Calculated properties

formula; symmetry; theory; result
Ni8LaCa2Sr; R3m; SevenNet-0 (machine-learned potential); volume of the unit cell (hexagonal axes, 36 atoms) 578.9 Å³
SrCo2In2; I4/mmm; BEEF-vdW; conventional cell volume (Z = 2) 213.2 Å³
Ge4SSe2Te; Pm; rev-vdW-DF2; "unit cell volume 193.1 Å³; number of formula units Z 1"
MgBa2S3; P-3m1; LDA; "volume of the unit cell 155.2 Å³; number of formula units Z 1"
TiTl2F6; P-3m1; SevenNet-0 (machine-learned potential); volume of the unit cell (9 atoms) 157.1 Å³
FeIrCaGe2; F222; r2SCAN; "cell volume (Z = 4) 351.8 Å³; volume per atom 17.59 Å³"
In4GeSb2S; I-42m; mBEEF; unit cell volume (Z = 2) 506.3 Å³
Hf3P; I-4; r2SCAN; "unit cell volume (Z = 8) 607.0 Å³; volume per atom 18.97 Å³"
Be8PtTi3; R3m; r2SCAN; unit cell volume (hexagonal axes, Z = 3) 380.9 Å³
CdNi4Y; F-43m; r2SCAN; cell volume (24 atoms) 339.2 Å³
Zr12As13; P-3m1; r2SCAN; "volume of the conventional unit cell 1558 Å³; number of atoms in the cell 75"
half-Heusler FeTaSb; -; SevenNet-l3i5 (machine-learned potential); "unit cell volume (12 atoms) 211.3 Å³; volume per atom 17.61 Å³"
GaCuSrP2; I-4m2; PET-OMat-S (machine-learned potential); "conventional cell volume 194.8 Å³; number of formula units Z 2"
MoTiN2; P3m1; PBE; "conventional cell volume (Z = 1) 47.96 Å³; volume per atom 11.99 Å³"
Ta2ZrN3; P-3m1; PET-OMAD-S (machine-learned potential); "cell volume V 65.13 Å³; number of formula units Z 1"
CuAlTe2; Pna21; r2SCAN; "volume of the unit cell 438.6 Å³; number of atoms in the cell 16; volume per atom 27.41 Å³"
MgSn2ZnTe4; P2/m; WC; "conventional cell volume 223.3 Å³; number of atoms in the cell 8"
TaAsO5; P4/n; SevenNet-0 (machine-learned potential); cell volume V (14 atoms) 182.5 Å³
ZnIr5Co2; P-6m2; r2SCAN; "cell volume V 107.7 Å³; number of formula units Z 1"
Ru3W5; Cmmm; PET-OMat-S (machine-learned potential); "cell volume 246.7 Å³; number of formula units Z 2"
MoCr3V10Ti2; Pmmm; PET-OMat-S (machine-learned potential); "volume of the unit cell (16 atoms) 216.6 Å³; volume per atom 13.54 Å³"
zinc-blende copper(I) bromide; -; r2SCAN; unit cell volume (8 atoms) 183.2 Å³
ZrCoAu; Cmcm; r2SCAN; "cell volume 201.4 Å³; number of formula units Z 4; volume per atom 16.78 Å³"
YTlTe2; R-3m; r2SCAN+rVV10; unit-cell volume (hexagonal axes, Z = 3) 411.1 Å³
Pd3Ru2Sb5; P21/c; r2SCAN+rVV10; cell volume V (40 atoms) 766.8 Å³
2H-copper gallium oxide; -; PET-OMAD-S (machine-learned potential); cell volume (Z = 2) 87.29 Å³
D022 Ni3Mo; -; r2SCAN; volume of the conventional unit cell (Z = 2) 92.45 Å³
Au2ScY; P4/mmm; r2SCAN; "unit cell volume (4 atoms) 84.52 Å³; volume per atom 21.13 Å³"
SrK3Si8; P-3m1; r2SCAN; "conventional cell volume 298.0 Å³; number of atoms in the cell 12"
Mg5Y; P6/mmm; r2SCAN; "cell volume (6 atoms) 150.1 Å³; volume per atom 25.02 Å³"
SnZrF8; Cmmm; r2SCAN+rVV10; "unit cell volume 257.4 Å³; number of formula units Z 2"
ZnCu3O4; Pmm2; SevenNet-l3i5 (machine-learned potential); cell volume (8 atoms) 89.21 Å³